Calculated properties

C4H14N2O6S2Zn (space group C2/c, monoclinic) by r2SCAN+rVV10 -> bulk/shear modulus ratio 3.71, longitudinal elastic wave velocity (v_l) 4.19 km s⁻¹, speed of sound (transverse waves) 1.87 km s⁻¹, v_m 2.10 km s⁻¹, Debye characteristic temperature 294 K, lower limit of lattice thermal conductivity 0.97 W/(m·K)